{"compound": "intermetallic Mg₈PtIn₅", "space_group": "I4̄m2, tetragonal", "method": "r²SCAN", "5d-projected electron count per Pt site in the occupied bands": 9.4, "centre of gravity of the occupied Pt 5d states with respect to the Fermi energy [eV]": -3.63, "5s-projected electron count per In site in the occupied bands": 1.5, "centre of gravity of the occupied In 5s states with respect to the Fermi energy [eV]": -5.59, "5p-projected electron count per In site in the occupied bands": 2.9, "centre of gravity of the occupied In 5p states with respect to the Fermi energy [eV]": -2.83}
{"compound": "thallium magnesium chromium fluoride (TlMgCrF₆)", "space_group": "Ima2, orthorhombic", "method": "r2SCAN+U", "6s-projected electron count per Tl site in the occupied bands": 1.9, "mean energy of the filled thallium 6s states measured from the valence band edge [eV]": -2.58, "6p-projected electron count per Tl site in the occupied bands": 0.4, "mean energy of the filled thallium 6p states measured from the valence band edge [eV]": -3.30, "3d-projected electron count per Cr site in the occupied bands": 3.8, "mean energy of the filled chromium 3d states measured from the valence band edge [eV]": -2.07}